Calculated properties

Formula, Space group, Functional, Result
C2Hf3N3Ti3, P1, r2SCAN, volume of the unit cell (11 atoms) 131.0 Å³
Li7AgO4, P-43m, PBE+D3(BJ), cell volume V (Z = 1) 110.3 Å³
CTaTiZn, R3m, r2SCAN, cell volume (hexagonal axes) 168.0 Å³; number of atoms in the cell 12
Ag2AsBS4, Pmn2_1, r2SCAN, volume of the conventional unit cell (Z = 2) 313.8 Å³; volume per atom 19.61 Å³
PdSe2, P21/c, rVV10, cell volume V (6 atoms) 136.7 Å³; volume per atom 22.78 Å³
ZrCuGa2, P4/mmm, PBEsol, unit cell volume 62.68 Å³; number of atoms in the cell 4
As2Ba4S, Fd-3m, PBEsol+D3(BJ), unit cell volume (56 atoms) 2289 Å³
CSi, Pmma, r2SCAN, unit cell volume (Z = 2) 42.55 Å³
Ge2NbSn, P-4m2, PBEsol, unit cell volume (4 atoms) 107.6 Å³; volume per atom 26.90 Å³
Cd4SeS3, P-43m, Stillinger-Weber (force field), unit cell volume 204.2 Å³; number of atoms in the cell 8
O2SZn3, Imm2, PBE+D3(BJ), unit-cell volume (12 atoms) 171.4 Å³
CrVSiO5, C2/c, HSE06, unit cell volume (Z = 4) 350.1 Å³
IrPtB2, P-6m2, r2SCAN, unit cell volume 45.08 Å³; number of atoms in the cell 4
AlGaSeSTe, Cc, HSE06, volume of the conventional unit cell 551.8 Å³; number of atoms in the cell 20
GaIn3Te4, I-42m, PBEsol, volume of the unit cell 473.2 Å³; number of formula units Z 2
Nb3Ta5, P4/mmm, r2SCAN, conventional cell volume 144.3 Å³; number of formula units Z 1
Al2As4Ca3, C2/m, r2SCAN+rVV10, unit-cell volume 425.9 Å³; number of atoms in the cell 18; volume per atom 23.66 Å³
Se3Te, P3_121, r2SCAN+rVV10, volume of the unit cell (Z = 3) 346.3 Å³
F4LiMn, P2_1/c, SevenNet-l3i5 (machine-learned potential), volume of the conventional unit cell (Z = 2) 139.0 Å³
Ag2PbS2Se2Zr, C2, r2SCAN, volume of the conventional unit cell (Z = 2) 418.8 Å³
Er2SrTe4, Pnma, r2SCAN+rVV10, unit cell volume 933.0 Å³; number of formula units Z 4
Ag2La3Pt, Cmmm, r2SCAN, volume of the conventional unit cell 635.3 Å³; number of atoms in the cell 24
O8Rb2V3, P4bm, r2SCAN+U, volume of the conventional unit cell 444.3 Å³; number of atoms in the cell 26
CdGePAs, Pc, PBEsol, volume of the unit cell (16 atoms) 376.1 Å³